Computed values

formula	space group	method	result
AcHf2N3	Immm	r²SCAN	cell volume 178.0 Å³; number of atoms in the cell 12
Cd2Zn4TeSSe4	P1	Stillinger-Weber (force field)	volume of the unit cell 297.7 Å³; number of atoms in the cell 12
NaCaCu2O4	I4/mmm	r²SCAN	unit cell volume (16 atoms) 179.4 Å³
TiWAl2Sn2	Cc	GGA-PBEsol	unit cell volume 468.7 Å³; number of formula units Z 4